Computed values

When hexagonal KLiSO4 is calculated with r2SCAN, the gap slope with pressure is 88.7 meV/GPa, the calculated gap slope with log volume is -3.51 eV, the calculated least direct gap slope with log volume is -3.76 eV and the hydrostatic bulk modulus is 39.5 GPa.

We ran r2SCAN on the cobalt gallium chromium sulfide CoGaCr4S8 (space group F-43m) and found that its gap slope with pressure is 6.7 meV/GPa, its calculated gap slope with log volume is -0.64 eV, its calculated least direct gap slope with log volume is -0.70 eV, its log moment slope with log volume is 0.49 and its hydrostatic bulk modulus is 95.1 GPa.

When the potassium gallium sulfide K3GaS3 (space group P2_1/c) is calculated with r2SCAN+rVV10, the gap slope with pressure is 175 meV/GPa, the calculated gap slope with log volume is -3.96 eV, the calculated least direct gap slope with log volume is -3.96 eV and the hydrostatic bulk modulus is 22.5 GPa.

We ran r2SCAN on the barium zinc chromium oxide BaZnCr2O8 (space group R-3) and found that its gap slope with pressure is -5.3 meV/GPa, its calculated gap slope with log volume is 0.29 eV, its calculated least direct gap slope with log volume is 0.32 eV and its hydrostatic bulk modulus is 54.4 GPa.

When the barium aluminum ruthenium oxide Ba2AlRuO6 (space group Fm-3m) is calculated with r2SCAN, the gap slope with pressure is -9.0 meV/GPa, the calculated gap slope with log volume is 1.57 eV, the calculated least direct gap slope with log volume is 1.35 eV, the log moment slope with log volume is 0.19 and the hydrostatic bulk modulus is 175 GPa.

We ran r2SCAN+rVV10 on IrWTe4 (space group Cm) and found that its gap slope with pressure is -186 meV/GPa, its calculated gap slope with log volume is 5.88 eV, its calculated least direct gap slope with log volume is 5.74 eV, its log moment slope with log volume is 0.49 and its hydrostatic bulk modulus is 31.5 GPa.

We ran r2SCAN+rVV10 on C12H9Cl2N5OZn2 (space group C2/c) and found that its gap slope with pressure is -79.7 meV/GPa, its calculated gap slope with log volume is 1.29 eV, its calculated least direct gap slope with log volume is 1.33 eV and its hydrostatic bulk modulus is 16.2 GPa.

When the rubidium molybdenum sulfide Rb2MoS4 (space group Pnma) is calculated with r2SCAN+rVV10, the gap slope with pressure is -61.9 meV/GPa, the calculated gap slope with log volume is 1.16 eV, the calculated least direct gap slope with log volume is 1.16 eV and the hydrostatic bulk modulus is 18.8 GPa.

When Ba2Cu3O4F2 (space group I4/mmm) is calculated with r2SCAN, the gap slope with pressure is 52.0 meV/GPa, the calculated gap slope with log volume is -2.12 eV, the calculated least direct gap slope with log volume is -0.81 eV, the log moment slope with log volume is -0.03 and the hydrostatic bulk modulus is 40.7 GPa.

We ran r2SCAN on FeGa2Se2S2 (space group C2) and found that its gap slope with pressure is -12.1 meV/GPa, its calculated gap slope with log volume is 0.54 eV, its calculated least direct gap slope with log volume is 0.39 eV, its log moment slope with log volume is 0.07 and its hydrostatic bulk modulus is 44.8 GPa.

When (C6H8N4)Cl2 (space group C2/m) is calculated with r2SCAN+rVV10, the gap slope with pressure is -163 meV/GPa, the calculated gap slope with log volume is 2.04 eV, the calculated least direct gap slope with log volume is 1.86 eV and the hydrostatic bulk modulus is 12.5 GPa.

When Fr2NbOCl5 (space group I4mm) is calculated with r2SCAN+rVV10, the gap slope with pressure is -65.3 meV/GPa, the calculated gap slope with log volume is 0.98 eV, the calculated least direct gap slope with log volume is 0.94 eV and the hydrostatic bulk modulus is 15.0 GPa.

We ran r2SCAN+rVV10 on C5H8N10 (space group P2_1) and found that its gap slope with pressure is -190 meV/GPa, its calculated gap slope with log volume is 2.81 eV, its calculated least direct gap slope with log volume is 2.63 eV and its hydrostatic bulk modulus is 14.8 GPa.

When CaMnMo2O8 (space group I-4m2) is calculated with r2SCAN+U, the gap slope with pressure is -83.0 meV/GPa, the calculated gap slope with log volume is 7.51 eV, the calculated least direct gap slope with log volume is 7.51 eV, the log moment slope with log volume is 0.05 and the hydrostatic bulk modulus is 90.4 GPa.

When the yttrium beryllium chromium sulfide Y3BeCrS7 (space group P6_3) is calculated with r2SCAN, the gap slope with pressure is -50.1 meV/GPa, the calculated gap slope with log volume is 2.92 eV, the calculated least direct gap slope with log volume is 3.00 eV, the log moment slope with log volume is 0.19 and the hydrostatic bulk modulus is 58.2 GPa.

When CaNiO3 (space group P63/mmc) is calculated with r2SCAN+U, the gap slope with pressure is -2.0 meV/GPa, the calculated gap slope with log volume is 0.23 eV, the calculated least direct gap slope with log volume is 0.34 eV and the hydrostatic bulk modulus is 115 GPa.